First-principles data

RuO2 in P42/mnm, -1.5% biaxial strain in the (001) plane by DFT-PBEsol => calculated electronic band gap 0.00 eV [experiment: unstrained RuO2 (rutile, P42/mnm): band gap = 0 eV (metallic, no gap)]
trigonal ordered In0.5Ga0.5P in P3m1, (10-10) biaxial strain, ε = -0.75% by DFT-PBE => calculated electronic band gap 0.58 eV [experiment: unstrained In0.5Ga0.5P (alloy, F-43m): band gap = 1.9 eV (298 K, direct, random alloy (disordered Ga/In))]